formula, functional, remark, limiting barrier from GaAs by HSE06 [eV], barrier for holes from GaAs by HSE06 at the most stable face [eV], barrier for electrons from GaAs by HSE06 at the most stable face [eV]
delafossite-type CuN2Ta (01-12) surface, "band alignment (HSE06, as a correction to r2SCAN+rVV10)", the crystal distorts in a learned potential, -0.24, 0.31, -0.24